r²SCAN gives CdK₂P₂O₇ (C2/c, #15) an energy above the convex hull of 0.0 meV atom⁻¹, a cohesive energy (E_coh) of 4.79 eV atom⁻¹ and a calculated density of 3.64 g cm⁻³.

PBEsol predicts that α-HgNa (external pressure of 4 GPa) has an electronic density of states near the Fermi level (within about 0.4 eV) of 0.364 states/eV per atom.

r²SCAN gives RuZnO₄ (Cmmm, #65) a magnetic moment per atom of 0.00 Bohr magnetons per atom.

r2SCAN+rVV10 gives C₁₈H₁₄Cl₂N₂Pt (C2/c, #15) an abs(CQ) for Cl of 41.1 MHz and a position of the highest-frequency peak in the chlorine NQR spectrum of 20.6 MHz.

r²SCAN predicts that rhombohedral LaOF has an electron Fröhlich parameter αe of 5.33, an electron polaron binding energy Ep of 340 meV, a hole–LO-phonon Fröhlich coupling αh of 6.15 and an average LO phonon energy of 59 meV.

r²SCAN predicts that Y2CoIrB2N2 (P-4m2) has a shear modulus of 114 GPa, a Young's modulus E of 291 GPa, a Poisson's ratio σ of 0.27, a calculated density of 8.28 g cm⁻³, a hydrostatic bulk modulus of 214 GPa and a universal anisotropy index A^U of 0.14.

r²SCAN predicts that Cs2KCo(CN)6 (P21/c) has an elastic stiffness C11 of 21.5 GPa, an elastic stiffness C12 of 16.8 GPa, an elastic stiffness C13 of 11.7 GPa, an elastic stiffness C22 of 29.5 GPa, an elastic stiffness C23 of 10.9 GPa and an elastic stiffness C33 of 28.1 GPa.

the bands' velocities (r2SCAN, with PBEsol's spin-orbit correction) predicts that PtTe (R3̄m, #166) has a r²SCAN intraband plasma frequency with spin-orbit coupling correction, if any of 5.43 eV.

PBEsol+U+SOC predicts that Gd3Rb2TlS6 (C2/m) has a maximum spin magnetic moment on a single atom of 6.828 μ_B and a maximum absolute m_orb over all atomic sites of 0.007 μ_B.

r2SCAN+rVV10 shifted to the HSE06 gap predicts that C₈H₈Cu₃I₃N₆S (P1̄, #2) has a n(589 nm) at 41° from the a axis of 1.88, an index of refraction at 589 nm for light polarized 47° from the c-axis of 2.07 and a principal refractive index at 589 nm (38° from b) of 2.15.

PBEsol predicts that SnIn₂FeO₆ (R3̄, #148) (spin-polarized, FM) has an a of 5.505 Å, a c-axis lattice parameter of 14.12 Å, a calculated density of 6.722 g cm⁻³ and an average nearest-neighbor distance of 2.092 Å.

r2SCAN+rVV10 with HSE06 band edges predicts that P4/nmm LaOBr(001) on P-4m2 AlInP2(100) [zincblende (110)] has a valence-band edge of the film above that of the substrate of -2.13 eV and a conduction-band edge of the film above that of the substrate of 0.709 eV.

HSE06 predicts that Al₂Cu₂Pt₃Pd (Fmm2, #42) has a V/N of 13.7 A^3/atom.

PBEsol predicts that GaAlIn₂B₂P₆ (P1, #1) has a V/N of 18.3 A^3/atom.

r²SCAN gives a neutral zinc vacancy (V_Zn) in ZnCaO₂ (Pnma, #62) a change in total supercell magnetisation on introducing a vacancy of 0.46 μ_B.

r2SCAN+rVV10 with HSE06 band edges gives tetragonal InGaAs₂(100) [zincblende (110)] grown on tetragonal Cu₂CdSiTe₄(001) a valence-band edge of the film above that of the substrate of -0.18 eV and a conduction-band edge of the film above that of the substrate of -0.76 eV.